DFT results

| Formula | Method | Magnetic moment [μB per formula unit] |
|---|---|---|
| corundum-type dirhodium trioxide | DFT (r2SCAN) | 0.00 |